tetragonal CaIn (110) in I4/mmm, outermost layer Ca2In2, subsurface In by DFT (r2SCAN) => workfunction 3.3 eV
tetragonal Pd6PbSn (111) in P4/mmm by DFT (r2SCAN) => workfunction 4.5 eV
Zr19C16As4 in C2/m, (100) surface by DFT (r2SCAN) => workfunction 3.9 eV
hexagonal Zr3Rh2NiGa3 (10-10) in P-62m, 6.2 Å film by DFT (PBEsol) => workfunction 3.9 eV
hexagonal NdAgPb (10-12) in P6_3mc, outermost layer half a plane of Ag, subsurface Pb and 2 Nd by DFT (r2SCAN) => workfunction 3.4 eV
hexagonal LaCrGe3 (0001) in P6_3/mmc, outermost layer LaGe3, subsurface Cr by DFT (r2SCAN) => workfunction 3.9 eV
orthorhombic ZrAsTe (011) in Immm by r²SCAN+D4 => workfunction 5.1 eV
SrMgZn2Ge2 in P-3m1, (11-20) surface, 10.7 Å film by hybrid DFT (HSE06) => workfunction 3.6 eV
monoclinic Zr4RuSi4 (001) in C2/m by DFT (r2SCAN) => workfunction 3.9 eV
Ni2In-type Zr2Al (10-12) by DFT (r2SCAN) => workfunction 3.8 eV
Mg3Ga2Al in Ibam, (010) surface, 21.3 Å film by TASK (remark: doubtful) => workfunction 3.0 eV
trigonal Ba7Al13 (10-11) in P-3m1, outermost layer Al, subsurface Ba by DFT (r2SCAN) => workfunction 1.9 eV
Ti2TaPt5 in Ibam, (211) surface by DFT (r2SCAN) => workfunction 4.6 eV
hexagonal TaAu2 (21-31) in P6/mmm by r²SCAN+rVV10 => workfunction 4.6 eV
La2AgSn2 in P4/mbm, (100) surface, 7.6 Å film by DFT (PBEsol) => workfunction 2.9 eV
tetragonal Sr2Pd4P3 (112) in I-4m2 by DFT (r2SCAN) => workfunction 3.9 eV
cubic Mo3Ir (110) in Pm-3n, outermost layer Mo, subsurface Ir by DFT (r2SCAN) => workfunction 4.2 eV
orthorhombic ZrNiSi2 (001) in Cmcm, 5.7 Å film by DFT-LDA => workfunction 4.7 eV
tetragonal Ti5Fe4Ga (101) in P4/mmm, 5.7 Å film by r²SCAN+rVV10 => workfunction 4.0 eV
cubic Ta3Al2C (100) in P4_132, outermost layer Al, subsurface Ta by DFT (r2SCAN) => workfunction 4.2 eV
tetragonal W5Ge3 (110) in I4/mcm, outermost layer 2 Ge, subsurface W2Ge by DFT (r2SCAN) => workfunction 4.7 eV
SrMg4Ag in Cmcm, (001) surface by DFT (r2SCAN) => workfunction 3.2 eV
BaAu2Ga2 in I4/mmm, (100) surface, 6.8 Å film by DFT (r2SCAN) => workfunction 3.3 eV
orthorhombic CaPdIn2 (001) in Cmcm, 11.6 Å film by DFT (PBEsol) => workfunction 4.1 eV